Computed values

We ran LDA on beta-niobium subnitride and found that its unit cell volume (9 atoms) is 117.4 Å³ and its volume per atom is 13.04 Å³.
When CsNaPdAs$_{2}$ (Cmcm, No. 63) is calculated with HSEsol, the unit-cell volume (Z = 4) is 531.8 Å³ and the volume per atom is 26.59 Å³.
We ran OFR2 on Ta2TiWSi4 (Pmm2) and found that its unit-cell volume (Z = 1) is 121.4 Å³ and its volume per atom is 15.17 Å³.
When AlB$_{7}$Sb$_{8}$ (Imm2, No. 44) is calculated with r2SCAN, the unit cell volume is 660.4 Å³ and the number of atoms in the cell is 32.
We ran PBEsol on La$_{3}$TeO$_{3}$ (R$\bar{3}$, No. 148) and found that its conventional cell volume (hexagonal axes) is 961.9 Å³ and its number of formula units Z is 6.
When ThIrSb (P6$_{3}$mc, No. 186) is calculated with r2SCAN, the unit cell volume is 144.7 Å³ and the number of formula units Z is 2.
We ran PET-OMat-S (machine-learned potential) on Cd2PF (R-3m) (remark: doubtful: it relaxed to a cell whose proportions differ from the given one's by over 8%) and found that its volume of the unit cell (hexagonal axes, Z = 3) is 230.6 Å³ and its volume per atom is 19.21 Å³.
When MgAuIn (F$\bar{4}$3m, No. 216) is calculated with MS2, the unit cell volume (Z = 4) is 265.0 Å³.
When V$_{2}$Si (I4/mmm, No. 139) is calculated with PBEsol, the unit cell volume is 76.18 Å³ and the number of formula units Z is 2.
When Si$_{7}$Ge (R3, No. 146) is calculated with SevenNet-l3i5 (machine-learned potential), the conventional cell volume (hexagonal axes) is 454.0 Å³ and the number of formula units Z is 3.
When La2SeSCl2 (Pmn21) is calculated with optB88-vdW, the unit-cell volume (12 atoms) is 296.9 Å³.
We ran PBE+U on YSc$_{2}$CrO$_{6}$ (Cmc2$_{1}$, No. 36) and found that its unit-cell volume (40 atoms) is 479.6 Å³.
When Tb$_{2}$InGe$_{2}$ (P4/mbm, No. 127) is calculated with r2SCAN, the unit cell volume (Z = 2) is 228.1 Å³.
We ran r2SCAN on HfTa$_{2}$C$_{3}$ (Immm, No. 71) and found that its unit-cell volume is 138.0 Å³, its number of atoms in the cell is 12 and its volume per atom is 11.50 Å³.
When ZnTiBr6 (R-3) is calculated with PBEsol, the unit cell volume (hexagonal axes, 24 atoms) is 608.5 Å³.
When Ce2O3 (P-3m1) is calculated with SCAN, the volume of the conventional unit cell is 77.95 Å³ and the number of formula units Z is 1.
We ran PBEsol+D3(BJ) on CaCdS2O8 (Amm2) and found that its volume of the conventional unit cell (Z = 2) is 290.9 Å³.
We ran r2SCAN on SrPd$_{2}$Sb$_{2}$ (P4/nmm, No. 129) and found that its unit cell volume (Z = 2) is 234.7 Å³.
We ran PBEsol on Ba$_{2}$Te$_{2}$Se$_{3}$S (Amm2, No. 38) and found that its volume of the conventional unit cell is 474.6 Å³ and its number of formula units Z is 2.
When Ba2CaSeO6 (Fm-3m) is calculated with MACE-MPA-0+D3(BJ) (machine-learned potential), the unit cell volume is 559.7 Å³ and the number of atoms in the cell is 40.
When CaCdBr$_{2}$ (R$\bar{3}$m, No. 166) is calculated with r2SCAN+rVV10+SOC, the unit cell volume (hexagonal axes) is 423.3 Å³ and the number of atoms in the cell is 12.
When SiGe (C2/c) is calculated with PET-MAD-S 1.6 (machine-learned potential), the conventional cell volume is 342.3 Å³ and the number of formula units Z is 8.
We ran PET-OMat-S (machine-learned potential) on InAl$_{2}$PAs$_{2}$ (Cm, No. 8) and found that its conventional cell volume (12 atoms) is 291.9 Å³.
When alpha-cristobalite silicon(IV) oxide is calculated with PBEsol, the unit-cell volume (Z = 4) is 176.6 Å³.